formula; symmetry; functional; remark; result
CrSiO3; Pmma; r2SCAN+rVV10; not the ground state; conventional cell volume (10 atoms) 119.2 Å³
Cu4 Ge2 Hf3; P-62m; DFT (r2SCAN); -; "unit-cell volume 138.5 Å³; number of atoms in the cell 9"
In2Te5; I4/m; DFT (PBE); -; "volume of the conventional unit cell 514.4 Å³; number of atoms in the cell 14"
Au1 In1; Fm-3m; PBE+D3; -; "cell volume V 180.4 Å³; number of formula units Z 4; volume per atom 22.55 Å³"